Simulation summary

At the PBEsol level, tetragonal CoNi2Ga in P4/mmm, tetragonal shows a volumetric magnetocrystalline anisotropy K_mc (positive for easy axis, negative for easy plane) of 1.222 MJ/m³, an atomic orbital magnetic moment (most magnetic element) of 0.085 Bohr magnetons and an isotropic Poisson ratio (VRH) of 0.336.